First-principles data

r²SCAN run on orthorhombic ordered CuTe0.25S0.75 (Pmn2_1, no. 31) finished: EFG tensor eigenvalue V_zz for Te = -24.9 ×10²¹ V/m², η_Q(Te) = 0.09
r²SCAN run on monoclinic Sr2Co2Ge2C (C2/m, no. 12) finished: EFG tensor eigenvalue V_zz for C = -3.57 ×10²¹ V/m², η_Q(C) = 0.12
r²SCAN run on orthorhombic lithium niobium oxide (LiNb4O6) (Pmmm, no. 47) finished: EFG tensor eigenvalue V_zz for Li = 0.29 ×10²¹ V/m², η_Q(Li) = 0.04, magnitude of the Li quadrupole coupling constant = 0.281 MHz, position of the highest-frequency peak in the lithium NQR spectrum = 0.140 MHz
r2SCAN+rVV10 run on monoclinic Cs2Ag2Ni(SCN)6·2H2O (P2_1/c, no. 14) finished: EFG tensor eigenvalue V_zz for Ni = 4.42 ×10²¹ V/m², η_Q(Ni) = 0.22, magnitude of the Ni quadrupole coupling constant = 17.3 MHz, position of the highest-frequency peak in the nickel NQR spectrum = 8.72 MHz, EFG tensor eigenvalue V_zz for O = -12.8 ×10²¹ V/m², η_Q(O) = 0.77
r²SCAN run on monoclinic hafnium nickel germanide (Hf2NiGe) (P2_1/m, no. 11) finished: EFG tensor eigenvalue V_zz for Ni = -2.05 ×10²¹ V/m², η_Q(Ni) = 0.45, magnitude of the Ni quadrupole coupling constant = 8.05 MHz, position of the highest-frequency peak in the nickel NQR spectrum = 4.16 MHz, EFG tensor eigenvalue V_zz for Ge = -1.92 ×10²¹ V/m², η_Q(Ge) = 0.23
r²SCAN run on tetragonal calcium nickel rhodium silicide (Ca2Ni3RhSi4) (P-4m2, no. 115) finished: EFG tensor eigenvalue V_zz for Ca = 0.94 ×10²¹ V/m², η_Q(Ca) = 0.14, magnitude of the Ca quadrupole coupling constant = 0.930 MHz, position of the highest-frequency peak in the calcium NQR spectrum = 0.199 MHz, EFG tensor eigenvalue V_zz for Rh = -0.57 ×10²¹ V/m², η_Q(Rh) = 0.00
r²SCAN run on Os2As3P (Pm) finished: EFG tensor eigenvalue V_zz for P = -7.16 ×10²¹ V/m², η_Q(P) = 0.04
r2SCAN+rVV10 run on tetragonal Cs2TiI2Br4 (I4/mmm, no. 139) finished: EFG tensor eigenvalue V_zz for Cs = 1.51 ×10²¹ V/m², η_Q(Cs) = 0.00, magnitude of the Cs quadrupole coupling constant = 0.125 MHz, position of the highest-frequency peak in the cesium NQR spectrum = 0.027 MHz, EFG tensor eigenvalue V_zz for Ti = 1.73 ×10²¹ V/m², η_Q(Ti) = 0.00
r²SCAN run on orthorhombic Ca-Ir-Cu-Al compound Ca2IrCuAl (Imm2, no. 44) finished: EFG tensor eigenvalue V_zz for Ca = -3.52 ×10²¹ V/m², η_Q(Ca) = 0.67, magnitude of the Ca quadrupole coupling constant = 3.47 MHz, position of the highest-frequency peak in the calcium NQR spectrum = 0.709 MHz, EFG tensor eigenvalue V_zz for Cu = -8.33 ×10²¹ V/m², η_Q(Cu) = 0.47
r2SCAN+rVV10 run on hexagonal Ba-Cu compound BaCu (P6_3/mmc, no. 194) finished: EFG tensor eigenvalue V_zz for Ba = -2.85 ×10²¹ V/m², η_Q(Ba) = 0.00, magnitude of the Ba quadrupole coupling constant = 16.3 MHz, position of the highest-frequency peak in the barium NQR spectrum = 8.14 MHz
r²SCAN run on orthorhombic Y-Mg-Cu compound YMg4Cu (Cmmm, no. 65) finished: EFG tensor eigenvalue V_zz for Cu = 1.73 ×10²¹ V/m², η_Q(Cu) = 0.56, magnitude of the Cu quadrupole coupling constant = 9.19 MHz, position of the highest-frequency peak in the copper NQR spectrum = 4.83 MHz
r2SCAN+rVV10 run on monoclinic La2NICl2 (C2/m, no. 12) finished: EFG tensor eigenvalue V_zz for N = 1.65 ×10²¹ V/m², η_Q(N) = 0.19, magnitude of the N quadrupole coupling constant = 0.814 MHz, position of the highest-frequency peak in the nitrogen NQR spectrum = 0.650 MHz, EFG tensor eigenvalue V_zz for I = 4.96 ×10²¹ V/m², η_Q(I) = 0.17